Calculated properties

We ran DFT-r2SCAN on Ta2TiAlN2 [P4/nmm] and found that its unit cell volume is 148.4 Å³ and its number of formula units Z is 2. We ran DFT-r2SCAN on Pu4BiAs3 [Pm-3m] and found that its volume of the unit cell (8 atoms) is 223.6 Å³. When Rb2TaCl6 [Fm-3m] is calculated with PET-OMat-S (machine-learned potential), the volume of the conventional unit cell is 1096 Å³, the number of formula units Z is 4 and the volume per atom is 30.44 Å³. When GaInSb2 [C222] is calculated with MS2, the volume of the unit cell is 196.7 Å³ and the number of formula units Z is 2. When Ba2ZnP2 [Ibam] is calculated with r2SCAN+rVV10, the cell volume V (Z = 4) is 564.6 Å³. When Y3Ru2Ni [P4/mmm] is calculated with r2SCAN+rVV10, the unit cell volume (Z = 1) is 115.0 Å³ and the volume per atom is 19.16 Å³. We ran DFT-r2SCAN on Cu3Se2 [R32] and found that its unit cell volume (hexagonal axes) is 252.1 Å³ and its number of atoms in the cell is 15. We ran MACE-MPA-0 (machine-learned potential) on gallium tantalate [P3_121] and found that its unit-cell volume is 328.2 Å³, its number of atoms in the cell is 18 and its volume per atom is 18.23 Å³.